Simulation summary

1. monoclinic Ba2 O5 Y2 (#12), -3% uniaxial strain along [100]: DFT-r2SCAN longest Ba–neighbour distance in the first coordination sphere 2.922 angstrom, average transverse strain 0.896 %
2. orthorhombic Ag2 Ge1 S3 (#36), Ag(3d) photoemission peak, reference: silver, in space group 225: DFT-r2SCAN binding energy relative to the valence band maximum 367.38 eV, core-level binding energy shift -0.92 eV, ΔBE (initial-state contribution) -1.79 eV, screening contribution to ΔE_B 0.87 eV
3. ZnMn2TiO6 (R3), +0.75% biaxial strain in the (0001) plane: DFT-HSE06 net magnetization 0.20 μB per atom
4. triclinic C12H9NO3 (#2): r²SCAN+rVV10 electric field gradient V_zz at N -2.60 ×10²¹ V/m², η of the EFG at N 0.13, magnitude of the N quadrupole coupling constant 1.29 MHz, highest ν_NQR(N) 1.01 MHz
5. hexagonal In1 Sc1 Se2 (#194): vdW-DF-cx cell volume per atom 24.5 Å3/atom
6. orthorhombic Ag1 Bi1 S4 Zr1 (#74): DFT-r2SCAN calculated direct gap E_g^dir 1.04 eV, calculated E_gap with SO coupling 0.88 eV
7. monoclinic Ga1 O12 Rb2 Si4 Y1 (#15): DFT-r2SCAN electric field gradient V_zz at Y 12.6 ×10²¹ V/m², η of the EFG at Y 0.51, electric field gradient V_zz at Ga 2.90 ×10²¹ V/m², η of the EFG at Ga 0.38, magnitude of the Ga quadrupole coupling constant 12.0 MHz, highest ν_NQR(Ga) 6.13 MHz
8. Ge3Sn5 (Fmm2): GFN1-xTB (tight binding) cell volume per atom 29.5 Å3/atom